Calculated properties

Formula; Symmetry; System; Functional; Remark; Result
glassy germanium-oxygen (33.3 at.% Ge and 66.7 at.% O); -; S(O) center, averaged over sites, EF = E_VBM, chemical potentials from orthorhombic S8 and molecular O2; DFT (r2SCAN); "the same calculation in HSE06 failed its lab check; a learned potential made the glass"; "defect formation energy (q = +2) 1.01 eV; defect formation energy (q = +1) 2.18 eV; defect formation energy (q = 0) 2.59 eV; defect formation energy (q = -1) 7.37 eV"
orthorhombic PdPt4 intermetallic; #71; -; DFT (r2SCAN); -; calculated density 19.4 g/cm³
monoclinic Ag2GeF6 (silver hexafluorogermanate); #14; -; DFT (r2SCAN); -; "electron DOS mass mde 0.53 m0; effective density of states for electrons at T = 300 K 9.7e+18 per cm³; energy distance from the lowest conduction band to the next 2.45 eV; valence-band hole effective mass 27 m0; hole density-of-states effective mass 17 m0; effective density of states at the valence band edge at 300 K 1.8e+21 per cm³"
rhombohedral La2OSeF2; #166; -; SevenNet-0 (machine-learned potential); without LO-TO splitting; highest phonon wavenumber at q = 0 (without LO–TO splitting) 462 cm^-1